DFT results

Calculations on F4 Mg1 Sr1 (space group Cmc2₁, orthorhombic) with r2SCAN meta-GGA yield a r2SCAN high-frequency relative permittivity of 2.09.

With HSE06 hybrid DFT, we obtain for Ag4 O6 Te1 Zn1 (space group P3₁12, trigonal) a total magnetic moment per atom of 0.00 μ_B/atom.

With GGA-PBEsol, we obtain for Fe2VAl (space group Fm-3m) a density ρ of 7.02 g/cm^3 and a density of states at the Fermi level of 0.07 per eV per atom.

With r2SCAN+D4, we obtain for Cl5 P1 (space group P6₃/mmc, hexagonal) a total magnetic moment per atom of 0.00 μ_B/atom.

With r2SCAN meta-GGA, we obtain for Fe1 Tc3 (space group P6₃/mmc, hexagonal) a calculated band gap of 0.00 eV.

Calculations on K2 Nb1 P2 Rh1 (space group Ibam, orthorhombic) with r2SCAN+rVV10 yield a heat of formation of -0.58 eV atom⁻¹.

Calculations on Ir1 Si1 Zr1 (space group Pnma, orthorhombic) (without spin polarization) with GGA-PBE yield an atomic volume of 16.2 Å3/atom.

Calculations on CsCl-type CaTl (space group Pm3̄m, cubic) with GGA-PBEsol (remark: without LO-TO splitting) yield an ω_max(Γ) of 133 cm⁻¹.

Calculations on Ir6 Li1 Mo1 (space group Pmm2, orthorhombic) with r2SCAN meta-GGA yield a density ρ of 18.52 g/cm^3, an energy above the lowest-energy combination of other phases of 84 meV/atom, a cohesion energy of 6.44 eV atom⁻¹ and a density of states at the Fermi level of 0.73 per eV per atom.

Calculations on half-Heusler LiZnAs with r2SCAN meta-GGA yield a density ρ of 4.75 g/cm^3, an energy above the lowest-energy combination of other phases of -123 meV/atom and a cohesion energy of 2.60 eV atom⁻¹. In the lab, it shows a density of 4.58 g/cm³ (zincblende).

With r2SCAN meta-GGA, we obtain for C1 Hf1 Ru1 W1 (space group P6̄m2, hexagonal) a density of states N(E) averaged over approximately EF ± 0.2 eV of 0.442 states/eV per atom.

Calculations on B1 Fe1 Mo2 (space group Cmcm, orthorhombic) with GGA-PBE yield a heat of formation of -0.08 eV atom⁻¹.

With GGA-PBE, we obtain for orthorhombic LuAlO₃ a density ρ of 8.12 g/cm^3, an energy above the lowest-energy combination of other phases of 25 meV/atom and a cohesion energy of 6.65 eV atom⁻¹. In experiments on LuAlO3 (Pnma), the density is 8.3 g/cm³ (perovskite, single crystal, Ce-activated).

With r2SCAN meta-GGA, we obtain for Ce3 N4 Th1 (space group Pm3̄m, cubic) a density ρ of 8.80 g/cm^3, an energy above the lowest-energy combination of other phases of -8 meV/atom, a cohesion energy of 6.35 eV atom⁻¹ and a density of states at the Fermi level of 0.54 per eV per atom.

Calculations on Ba2TiNbO5S (space group P4mm) with r2SCAN meta-GGA yield a heat of formation of -2.96 eV atom⁻¹.

With r2SCAN+rVV10, we obtain for Ir1 Te1 (space group P6₃/mmc, hexagonal) a density ρ of 13.25 g/cm^3, an energy above the lowest-energy combination of other phases of 329 meV/atom, a cohesion energy of 4.98 eV atom⁻¹ and a density of states at the Fermi level of 0.47 per eV per atom.